First-principles data

| formula | space group | functional | result |
|---|---|---|---|
| tetragonal MgNb$_{5}$B$_{2}$ | I4/mcm, No. 140 | r2SCAN | unit cell volume 483.5 Å³; number of atoms in the cell 32 |
| monoclinic TiNbS$_{4}$ | P2/m, No. 10 | LDA | volume of the unit cell (Z = 1) 106.0 Å³ |
| Dy6In2C | Fm-3m | r2SCAN | unit-cell volume (Z = 4) 927.0 Å³; volume per atom 25.75 Å³ |
| rhombohedral NaRaSeF | R$\bar{3}$m, No. 166 | HSE06 | volume of the unit cell (hexagonal axes, Z = 6) 666.2 Å³ |
| tetragonal NiAl$_{2}$B$_{2}$ | P4/mbm, No. 127 | HSE06 | volume of the conventional unit cell (10 atoms) 96.31 Å³ |
| PdNiGeSi | Pmn21 | PET-OMat-S (machine-learned potential) | conventional cell volume (8 atoms) 115.3 Å³ |
| ZrSn2O6 | P-31m | r2SCAN | volume of the conventional unit cell (Z = 1) 110.0 Å³; volume per atom 12.22 Å³ |
| full-Heusler CrCo$_{2}$Al | - | PET-OMat-S (machine-learned potential) | cell volume 185.7 Å³; number of atoms in the cell 16 |